DFT results

| Compound | Symmetry | Method | Edge ratio ν$_{high}$/ν$_{low}$ of the lowest-lying vibrational band gap predicted by an ML potential (1 for a gapless spectrum) | Zero-point vibrational energy (ZPVE) from a machine-learning interatomic potential [meV atom⁻¹] | Harmonic lattice entropy at 298 K from ML force field phonons [J/(mol K)] |
|---|---|---|---|---|---|
| Ga1 O3 Si1 | P-31m, #162 | a learned potential, harmonic, on a structure that the potential relaxed and DFT didn't | 1 | 93.3 | 62.0 |